First-principles data

## TlSe-type InGaSe2 (space group I4/mcm)
HISS+SOC results
unit cell volume: 415.2 Å³
number of formula units Z: 4

## Mg4Ge4Te3SSe4 (space group P1)
DFT-r2SCAN results
unit cell volume: 396.2 Å³
number of atoms in the cell: 16
volume per atom: 24.76 Å³